Computed values

Q: What does hybrid DFT (HSE06) give for a Se monovacancy (VSe) in Sr4SeS3 [C2/m, No. 12] (remark: further charges may be stable)?
A: The (2+/+) double donor level above the valence band is 1.62 eV, the (2+/+) double donor level below the conduction band is 1.66 eV, the (+/0) donor level above the valence band is 2.75 eV and the (+/0) donor level below the conduction band is 0.52 eV.